Calculations on Na3Ca3P2Sb (P-62m, no. 189) with PET-OMat-S (machine-learned potential) yield a conventional cell volume of 224.7 Å³ and a number of formula units Z of 1.
Calculations on Rb3LaCl6 (R-3) with SevenNet-0 (machine-learned potential) yield a conventional cell volume (hexagonal axes, 30 atoms) of 1148 Å³.
With DFT-PBEsol, we obtain for LuSbO4 (C2/m, no. 12) a unit cell volume of 355.3 Å³ and a number of atoms in the cell of 24.
With PET-OMAD-S (machine-learned potential), we obtain for SnSiO4 (P-42_1m, no. 113) a unit-cell volume of 118.7 Å³ and a number of formula units Z of 2.
With DFT-r2SCAN, we obtain for Fe3Cr5S12 (P-1) a volume of the unit cell of 363.6 Å³, a number of atoms in the cell of 20 and a volume per atom of 18.18 Å³.
With rigid-ion Morse (force field), we obtain for Sr3CaSiGeO8 (C2) a cell volume of 433.2 Å³, a number of atoms in the cell of 28 and a volume per atom of 15.47 Å³.
Calculations on CaZn2S3 (C2/m) with PET-OMat-S (machine-learned potential) yield a unit cell volume of 455.3 Å³ and a number of formula units Z of 4.
Calculations on Ag3BS3 (R3c, no. 161) with DFT-r2SCAN yield a unit cell volume (hexagonal axes) of 831.6 Å³ and a number of atoms in the cell of 42.
Calculations on Y3ZnS2 (Immm) with DFT-r2SCAN yield a unit cell volume (Z = 2) of 268.6 Å³.
With DFT-PBEsol, we obtain for Pb3GeS3Se (R3m) a conventional cell volume (hexagonal axes) of 589.4 Å³ and a number of atoms in the cell of 24.
Calculations on AuSiNS (Pca2_1, no. 29) with r2SCAN+rVV10 yield a unit-cell volume (80 atoms) of 1230 Å³ and a volume per atom of 15.38 Å³.
With vdW-DF-cx, we obtain for La2NiZnO6 (lanthanum nickel zinc oxide) (C2/m, no. 12) a cell volume V of 229.4 Å³ and a number of formula units Z of 2.
Calculations on Mn2FePdNi12 intermetallic (Pmmm, no. 47) with DFT-PBEsol yield a unit cell volume of 175.1 Å³ and a number of atoms in the cell of 16.
Calculations on Mn3Pt intermetallic (P4mm, no. 99) with DFT-PBEsol (remark: not the ground state) yield a volume of the unit cell (Z = 1) of 48.72 Å³ and a volume per atom of 12.18 Å³.
With r2SCAN+rVV10, we obtain for Zr2TiMo4Se14 (P312) a unit cell volume (21 atoms) of 492.7 Å³.
With DFT-r2SCAN, we obtain for MgLuCu2 (Fm-3m) a cell volume (16 atoms) of 274.8 Å³ and a volume per atom of 17.17 Å³.
With r2SCANh, we obtain for Li3Zn2SbO6 (C2/m, no. 12) a cell volume V (24 atoms) of 228.5 Å³.
Calculations on TiCu2 intermetallic (P6/mmm, no. 191) with DFT-r2SCAN yield a volume of the unit cell (Z = 1) of 39.06 Å³.
Calculations on Ni2SbTe (P-6m2) with DFT-r2SCAN yield a unit cell volume (Z = 1) of 70.84 Å³ and a volume per atom of 17.71 Å³.
Calculations on ordered Hf0.5Ti2.5C2 (P3m1, no. 156) with r2SCAN+D3(BJ)-ATM yield a unit-cell volume of 126.3 Å³, a number of atoms in the cell of 10 and a volume per atom of 12.63 Å³.
Calculations on TiAu4Al3 (P4/mmm) with DFT-HSE06 yield a unit cell volume of 130.1 Å³ and a number of formula units Z of 1.
Calculations on V6AuAl intermetallic (Pm-3, no. 200) with DFT-r2SCAN yield a cell volume V of 114.1 Å³ and a number of formula units Z of 1.
With DFT-r2SCAN, we obtain for V4GaO8 (vanadium gallium oxide) (F-43m, no. 216) a unit-cell volume of 523.2 Å³, a number of formula units Z of 4 and a volume per atom of 10.06 Å³.
With DFT-PBEsol, we obtain for NbIrPb intermetallic (F-43m, no. 216) a unit cell volume of 243.9 Å³ and a number of formula units Z of 4.